Computed values

When Fe₂InY₆ in No. 71 is calculated with DFT (r2SCAN), the electron occupation of the 5p subshell per indium atom is 2.7 and the centre of gravity of the occupied In 5p states with respect to the Fermi energy is -1.62 eV.

We ran r2SCAN+rVV10 on Cs3MgCd2Cl9 in P-3m1 and found that its electron occupation of the 5p subshell per cesium atom is 6.0, its centre of gravity of the occupied Cs 5p states with respect to the top of the valence band is -5.65 eV, its electron occupation of the 4d subshell per cadmium atom is 10, its centre of gravity of the occupied Cd 4d states with respect to the top of the valence band is -6.57 eV, its electron occupation of the 3p subshell per chlorine atom is 5.7 and its centre of gravity of the occupied Cl 3p states with respect to the top of the valence band is -1.10 eV.

We ran r2SCAN+U+rVV10 on Br₄Cl₂K₂Mn in No. 139 and found that its electron occupation of the 3p subshell per potassium atom is 6.0, its centre of gravity of the occupied K 3p states with respect to the top of the valence band is -12.32 eV, its electron occupation of the 3d subshell per manganese atom is 5.1, its centre of gravity of the occupied Mn 3d states with respect to the top of the valence band is -4.23 eV, its electron occupation of the 4p subshell per bromine atom is 5.4 and its centre of gravity of the occupied Br 4p states with respect to the top of the valence band is -1.76 eV.

When Ru₅ScZr₄ in No. 123 is calculated with DFT (r2SCAN), the electron occupation of the 3d subshell per scandium atom is 1.8, the centre of gravity of the occupied Sc 3d states with respect to the Fermi energy is -2.03 eV, the electron occupation of the 4d subshell per zirconium atom is 2.9, the centre of gravity of the occupied Zr 4d states with respect to the Fermi energy is -2.74 eV, the electron occupation of the 4d subshell per ruthenium atom is 7.4 and the centre of gravity of the occupied Ru 4d states with respect to the Fermi energy is -2.44 eV.

When Cl₆Cs₂PdZn in No. 139 is calculated with r2SCAN+rVV10, the electron occupation of the 3p subshell per chlorine atom is 5.6 and the centre of gravity of the occupied Cl 3p states with respect to the top of the valence band is -2.55 eV.

When LaYRu2Ga2 in P-3m1 is calculated with DFT (r2SCAN), the electron occupation of the 4d subshell per ruthenium atom is 7.5, the centre of gravity of the occupied Ru 4d states with respect to the Fermi energy is -1.74 eV, the electron occupation of the 4s subshell per gallium atom is 1.2, the centre of gravity of the occupied Ga 4s states with respect to the Fermi energy is -6.73 eV, the electron occupation of the 4p subshell per gallium atom is 2.0 and the centre of gravity of the occupied Ga 4p states with respect to the Fermi energy is -2.54 eV.

When C₆H₈CaO₇ in No. 12 is calculated with r2SCAN+rVV10, the electron occupation of the 1s subshell per hydrogen atom is 0.4, the centre of gravity of the occupied H 1s states with respect to the top of the valence band is -7.09 eV, the electron occupation of the 2p subshell per carbon atom is 2.4, the centre of gravity of the occupied C 2p states with respect to the top of the valence band is -5.45 eV, the electron occupation of the 2p subshell per oxygen atom is 4.9 and the centre of gravity of the occupied O 2p states with respect to the top of the valence band is -4.21 eV.

We ran r2SCAN+U on MoO₆SbSr in No. 163 and found that its electron occupation of the 4d subshell per molybdenum atom is 3.4, its centre of gravity of the occupied Mo 4d states with respect to the top of the valence band is -4.65 eV, its electron occupation of the 5s subshell per antimony atom is 0.7, its centre of gravity of the occupied Sb 5s states with respect to the top of the valence band is -8.69 eV, its electron occupation of the 5p subshell per antimony atom is 1.0 and its centre of gravity of the occupied Sb 5p states with respect to the top of the valence band is -5.77 eV.

When Al₄AuBa₃ in No. 59 is calculated with DFT (r2SCAN), the electron occupation of the 5p subshell per barium atom is 6.0, the centre of gravity of the occupied Ba 5p states with respect to the Fermi energy is -14.07 eV, the electron occupation of the 5d subshell per gold atom is 9.7, the centre of gravity of the occupied Au 5d states with respect to the Fermi energy is -5.06 eV, the electron occupation of the 3p subshell per aluminum atom is 2.7 and the centre of gravity of the occupied Al 3p states with respect to the Fermi energy is -1.93 eV.

When ScZrIr2Ga4 in Amm2 is calculated with DFT (r2SCAN), the electron occupation of the 3d subshell per scandium atom is 1.8, the centre of gravity of the occupied Sc 3d states with respect to the Fermi energy is -2.15 eV, the electron occupation of the 4d subshell per zirconium atom is 2.9, the centre of gravity of the occupied Zr 4d states with respect to the Fermi energy is -2.36 eV, the electron occupation of the 5d subshell per iridium atom is 8.0 and the centre of gravity of the occupied Ir 5d states with respect to the Fermi energy is -2.84 eV.

When AsBiCa₂O₆ in No. 36 is calculated with DFT (r2SCAN), the electron occupation of the 6s subshell per bismuth atom is 1.7, the centre of gravity of the occupied Bi 6s states with respect to the top of the valence band is -7.80 eV, the electron occupation of the 6p subshell per bismuth atom is 1.4, the centre of gravity of the occupied Bi 6p states with respect to the top of the valence band is -3.03 eV, the electron occupation of the 4s subshell per arsenic atom is 0.5 and the centre of gravity of the occupied As 4s states with respect to the top of the valence band is -8.47 eV.

When CdGa₄S₈Zn in No. 81 is calculated with DFT (r2SCAN), the electron occupation of the 4p subshell per gallium atom is 1.7, the electron occupation of the 3p subshell per sulfur atom is 4.7 and the centre of gravity of the occupied S 3p states with respect to the top of the valence band is -2.12 eV.

We ran DFT (r2SCAN) on NiPRu in No. 129 and found that its electron occupation of the 3d subshell per nickel atom is 8.8, its centre of gravity of the occupied Ni 3d states with respect to the Fermi energy is -2.17 eV, its electron occupation of the 4d subshell per ruthenium atom is 7.3, its centre of gravity of the occupied Ru 4d states with respect to the Fermi energy is -2.98 eV, its electron occupation of the 3p subshell per phosphorus atom is 3.5 and its centre of gravity of the occupied P 3p states with respect to the Fermi energy is -5.76 eV.

We ran r2SCAN+U on Li4Ti3V3Sb2O16 in P1 and found that its electron occupation of the 3d subshell per titanium atom is 1.9, its centre of gravity of the occupied Ti 3d states with respect to the top of the valence band is -4.80 eV, its electron occupation of the 3d subshell per vanadium atom is 3.1, its centre of gravity of the occupied V 3d states with respect to the top of the valence band is -2.82 eV, its electron occupation of the 5s subshell per antimony atom is 1.6 and its centre of gravity of the occupied Sb 5s states with respect to the top of the valence band is -6.59 eV.

We ran r2SCAN+rVV10 on C₈H₆MoO₃ in No. 14 and found that its electron occupation of the 2p subshell per oxygen atom is 4.4 and its centre of gravity of the occupied O 2p states with respect to the top of the valence band is -5.90 eV.

We ran r2SCAN+rVV10 on C₂₀H₁₈I₄N₄O₂ in No. 2 and found that its electron occupation of the 2p subshell per nitrogen atom is 3.5, its centre of gravity of the occupied N 2p states with respect to the top of the valence band is -4.85 eV, its electron occupation of the 5p subshell per iodine atom is 4.8 and its centre of gravity of the occupied I 5p states with respect to the top of the valence band is -2.26 eV.

When BaGe₃Ni in No. 107 is calculated with DFT (r2SCAN), the electron occupation of the 4p subshell per germanium atom is 2.9 and the centre of gravity of the occupied Ge 4p states with respect to the Fermi energy is -3.07 eV.

We ran DFT (r2SCAN) on Au3Zn4Ga in P4/mmm and found that its electron occupation of the 5d subshell per gold atom is 9.7, its centre of gravity of the occupied Au 5d states with respect to the Fermi energy is -5.23 eV, its electron occupation of the 3d subshell per zinc atom is 10, its centre of gravity of the occupied Zn 3d states with respect to the Fermi energy is -7.96 eV, its electron occupation of the 4s subshell per gallium atom is 1.6 and its centre of gravity of the occupied Ga 4s states with respect to the Fermi energy is -6.48 eV.

We ran DFT (r2SCAN) on Ni₄Sn₂Y in No. 140 and found that its electron occupation of the 5p subshell per tin atom is 3.1 and its centre of gravity of the occupied Sn 5p states with respect to the Fermi energy is -3.72 eV.

We ran DFT (r2SCAN) on C₃Ga₃Mo₄V₂ in No. 15 and found that its electron occupation of the 3d subshell per vanadium atom is 3.9, its centre of gravity of the occupied V 3d states with respect to the Fermi energy is -2.73 eV, its electron occupation of the 4d subshell per molybdenum atom is 5.2, its centre of gravity of the occupied Mo 4d states with respect to the Fermi energy is -3.52 eV, its electron occupation of the 4s subshell per gallium atom is 1.1 and its centre of gravity of the occupied Ga 4s states with respect to the Fermi energy is -6.91 eV.

When YNiPb in Pnma is calculated with DFT (r2SCAN), the electron occupation of the 4d subshell per yttrium atom is 2.1, the centre of gravity of the occupied Y 4d states with respect to the Fermi energy is -2.15 eV, the electron occupation of the 3d subshell per nickel atom is 8.9, the centre of gravity of the occupied Ni 3d states with respect to the Fermi energy is -1.57 eV, the electron occupation of the 6s subshell per lead atom is 1.5 and the centre of gravity of the occupied Pb 6s states with respect to the Fermi energy is -9.28 eV.

When Hf₂Rh₃Sn in No. 164 is calculated with DFT (r2SCAN), the electron occupation of the 5p subshell per tin atom is 2.9 and the centre of gravity of the occupied Sn 5p states with respect to the Fermi energy is -3.93 eV.

When Hg₅In₂Se₈ in No. 119 is calculated with r2SCAN+rVV10, the electron occupation of the 5d subshell per mercury atom is 9.9, the centre of gravity of the occupied Hg 5d states with respect to the top of the valence band is -6.45 eV, the electron occupation of the 5s subshell per indium atom is 1.0, the centre of gravity of the occupied In 5s states with respect to the top of the valence band is -6.11 eV, the electron occupation of the 5p subshell per indium atom is 1.6 and the electron occupation of the 4p subshell per selenium atom is 4.8.

We ran DFT (r2SCAN) on Nb₅Ru₆V in No. 71 and found that its electron occupation of the 4d subshell per niobium atom is 4.1, its centre of gravity of the occupied Nb 4d states with respect to the Fermi energy is -2.77 eV, its electron occupation of the 3d subshell per vanadium atom is 3.7, its centre of gravity of the occupied V 3d states with respect to the Fermi energy is -2.69 eV, its electron occupation of the 4d subshell per ruthenium atom is 7.3 and its centre of gravity of the occupied Ru 4d states with respect to the Fermi energy is -2.87 eV.

When In₂ScZn in No. 63 is calculated with DFT (r2SCAN), the electron occupation of the 3d subshell per scandium atom is 2.1, the centre of gravity of the occupied Sc 3d states with respect to the Fermi energy is -1.74 eV, the electron occupation of the 3d subshell per zinc atom is 10, the centre of gravity of the occupied Zn 3d states with respect to the Fermi energy is -7.56 eV, the electron occupation of the 5s subshell per indium atom is 1.2 and the centre of gravity of the occupied In 5s states with respect to the Fermi energy is -5.86 eV.

When InMg₁₄Zn in No. 123 is calculated with DFT (r2SCAN), the electron occupation of the 3d subshell per zinc atom is 10, the centre of gravity of the occupied Zn 3d states with respect to the Fermi energy is -7.35 eV, the electron occupation of the 5s subshell per indium atom is 1.7, the centre of gravity of the occupied In 5s states with respect to the Fermi energy is -5.77 eV, the electron occupation of the 5p subshell per indium atom is 3.8 and the centre of gravity of the occupied In 5p states with respect to the Fermi energy is -2.71 eV.

When CmO(OH) in No. 11 is calculated with DFT (r2SCAN), the electron occupation of the 1s subshell per hydrogen atom is 0.3 and the centre of gravity of the occupied H 1s states with respect to the top of the valence band is -6.53 eV.

We ran r2SCAN+U on Ba₂NpO₆Pt in No. 12 and found that its electron occupation of the 5f subshell per neptunium atom is 3.6, its centre of gravity of the occupied Np 5f states with respect to the top of the valence band is -2.60 eV, its electron occupation of the 2p subshell per oxygen atom is 4.8 and its centre of gravity of the occupied O 2p states with respect to the top of the valence band is -3.60 eV.

When IrPtZn4Ge2 in P-6m2 is calculated with DFT (r2SCAN), the electron occupation of the 4s subshell per germanium atom is 1.6, the centre of gravity of the occupied Ge 4s states with respect to the Fermi energy is -9.64 eV, the electron occupation of the 4p subshell per germanium atom is 3.3 and the centre of gravity of the occupied Ge 4p states with respect to the Fermi energy is -4.47 eV.

We ran r2SCAN+rVV10 on C₄H₆AgF₆N₂Sb in No. 14 and found that its electron occupation of the 2p subshell per fluorine atom is 5.6 and its centre of gravity of the occupied F 2p states with respect to the top of the valence band is -4.30 eV.